crystalline Au3Ta deposited on a-HfO2, with 7 interfacial O atoms per nm²
functional: r²SCAN
remark: a learned potential made the glass
Φm,vac (separated metal slab): 5.752 eV
unrelaxed work of separation: 3.890 J/m²

Ca2S3Y [Immm]
functional: r²SCAN
interband ε2 at 0.5 eV: 0.53
interband ε2 at 0.75 eV: 0.16
interband ε2 at 1 eV: 2.2
interband ε2 at 1.25 eV: 1.3
interband ε2 at 1.5 eV: 0.90
interband ε2 at 2 eV: 0.45

MnO11P4 [P-1]
functional: r2SCAN+U
E_hull: 5 meV atom⁻¹
mass density: 2.82 g/cm³

Ag2La3Pt [Cmmm]
functional: r²SCAN
interband ε2 at 0.5 eV: 75
interband ε2 at 0.75 eV: 37
interband ε2 at 1 eV: 24
interband ε2 at 1.25 eV: 18
interband ε2 at 1.5 eV: 13
interband ε2 at 2 eV: 13

Ba2NbO(PO4)2F [P21]
functional: r²SCAN
remark: signs depend on the cell's orientation
ionic part of the EO coefficient r22: -1.10 pm/V
ionic part of the EO coefficient r12: 0.65 pm/V
ionic part of the EO coefficient r43: -0.65 pm/V
ionic part of the EO coefficient r32: -0.17 pm/V
ionic part of the EO coefficient r61: 0.03 pm/V
ionic part of the EO coefficient r63: -0.16 pm/V

Ca2NF [Fd-3m]
functional: HSE
calculated min. direct gap: 3.00 eV
bandgap calculated with spin–orbit coupling (SOC): 3.00 eV

Ba2GaPd2 [Fdd2]
functional: r²SCAN
electric field gradient Vzz at Ba: -13.1 ×10²¹ V/m²
asymmetry parameter of the electric field gradient at Ba: 0.72
magnitude of CQ(Ba): 75.0 MHz
highest pure quadrupole resonance frequency of barium: 40.6 MHz
electric field gradient Vzz at Pd: -10.8 ×10²¹ V/m²
asymmetry parameter of the electric field gradient at Pd: 0.77

CGe2LaW2 [P4/mmm]
functional: r²SCAN
electric field gradient Vzz at La: -11.8 ×10²¹ V/m²
asymmetry parameter of the electric field gradient at La: 0.00
magnitude of CQ(La): 59.0 MHz
highest pure quadrupole resonance frequency of lanthanum: 12.6 MHz
electric field gradient Vzz at W: 40.3 ×10²¹ V/m²
asymmetry parameter of the electric field gradient at W: 0.80

GeHfSe [P4/nmm]
functional: PBEsol with spin–orbit coupling
plasma frequency along the a axis: 2.9 eV
ħω_p,c: 1.2 eV

MnPt10W [C2/m]
functional: HSEsol
remark: not the ground state
electron spin polarization in an energy window around EF: -9.60 %
maximum site-projected spin moment: 4.360 μ_B

Al3MnSc3Si2 [P-62m]
functional: r²SCAN
relative change in magnetic moment per unit volumetric strain, (dM/M)/(dV/V): 1.08
bulk modulus under hydrostatic loading: 102 GPa

CdS2Zn [Pna21], In-on-Cd substitution (In_Cd)
functional: DD-RSH-CAM
remark: further charges may be stable
(+/-) level relative to the valence band maximum: 3.28 eV
(+/-) level's depth below the conduction band minimum: 0.05 eV